{"formula": "CoSi2 (cobalt disilicide)", "sg": "Cmce, no. 64", "xc": "DFT (PBEsol)", "unit cell volume (24 atoms) [Å³]": 294.6, "volume per atom [Å³]": 12.28}
{"formula": "LiPdPtCu", "sg": "P4/nmm, no. 129", "xc": "r2SCAN meta-GGA", "unit cell volume (Z = 2) [Å³]": 104.6}
{"formula": "cubic spinel zinc germanate", "sg": "Fd-3m, no. 227", "xc": "r2SCAN meta-GGA", "volume of the unit cell [Å³]": 577.9, "number of atoms in the cell": 56}
{"formula": "Nb2Hf2S7Te", "sg": "Pm", "xc": "rVV10", "cell volume V [Å³]": 268.6, "number of formula units Z": 1}
{"formula": "Tb2Ni2Sn", "sg": "Immm, no. 71", "xc": "r2SCAN meta-GGA", "unit cell volume (Z = 2) [Å³]": 198.1}
{"formula": "K2Pb2Ge2O7", "sg": "P-3", "xc": "r2SCAN+rVV10", "volume of the conventional unit cell (13 atoms) [Å³]": 223.9}
{"formula": "rocksalt gallium(III) nitride", "xc": "r2SCAN+rVV10", "volume of the conventional unit cell (8 atoms) [Å³]": 74.53}
{"formula": "AgScTe2", "sg": "R-3m", "xc": "r2SCAN+rVV10", "unit cell volume (hexagonal axes) [Å³]": 316.9, "number of atoms in the cell": 12}
{"formula": "Cs4F2ICl", "sg": "P4/mnc, no. 128", "xc": "DFT (PBEsol)", "volume of the unit cell [Å³]": 572.9, "number of formula units Z": 2, "volume per atom [Å³]": 35.81}
{"formula": "NaMg2Cr2F14", "sg": "C2/m, no. 12", "xc": "r2SCAN+U", "conventional cell volume [Å³]": 552.9, "number of atoms in the cell": 38}
{"formula": "LiGaTe2 (lithium gallium telluride)", "sg": "R3m, no. 160", "xc": "DFT (PBE)", "cell volume V (hexagonal axes, 12 atoms) [Å³]": 367.5}
{"formula": "Li2RhGa", "sg": "F-43m, no. 216", "xc": "PW91", "cell volume V [Å³]": 216.1, "number of atoms in the cell": 16}
{"formula": "PbBrCl (lead chlorobromide)", "sg": "F-43m, no. 216", "xc": "r2SCAN meta-GGA", "unit cell volume (12 atoms) [Å³]": 372.8}
{"formula": "FeCo3", "sg": "Pmmn, no. 59", "xc": "DFT (PBEsol)", "remark": "doubtful: the run may have ended in a false, metastable or unconverged electronic or spin state", "conventional cell volume (16 atoms) [Å³]": 164.1, "volume per atom [Å³]": 10.26}
{"formula": "TaCo3Al2", "sg": "P4/mmm", "xc": "HSE12s", "unit cell volume (6 atoms) [Å³]": 71.22}
{"formula": "ScZr5ZnSb", "sg": "Immm, no. 71", "xc": "r2SCAN meta-GGA", "unit cell volume [Å³]": 340.0, "number of atoms in the cell": 16}
{"formula": "SiC (silicon carbide)", "sg": "P3m1, no. 156", "xc": "r2SCAN meta-GGA", "volume of the conventional unit cell [Å³]": 103.3, "number of atoms in the cell": 10}
{"formula": "TiPtSi", "sg": "Pnma, no. 62", "xc": "DFT (PBEsol)", "conventional cell volume [Å³]": 174.5, "number of formula units Z": 4}
{"formula": "beta-yttrium pyrosilicate", "xc": "r2SCAN meta-GGA", "conventional cell volume [Å³]": 286.9, "number of formula units Z": 2}
{"formula": "Zr2WSi2", "sg": "P4/mbm", "xc": "LDA+SOC", "unit-cell volume (Z = 2) [Å³]": 163.7}
{"formula": "LaC2", "sg": "C2/m", "xc": "HSE06 hybrid DFT", "unit-cell volume (12 atoms) [Å³]": 187.2, "volume per atom [Å³]": 15.60}
{"formula": "FeMoAl", "sg": "P-3m1, no. 164", "xc": "MACE-MPA-0 (machine-learned potential)", "remark": "not the ground state", "unit-cell volume [Å³]": 80.06, "number of formula units Z": 2}
{"formula": "RuNiAl4", "sg": "R-3m, no. 166", "xc": "DFT (PBE)", "unit cell volume (hexagonal axes) [Å³]": 291.1, "number of atoms in the cell": 18}
{"formula": "Mg5Au", "sg": "Cmcm, no. 63", "xc": "r2SCAN meta-GGA", "cell volume V (Z = 4) [Å³]": 509.5, "volume per atom [Å³]": 21.23}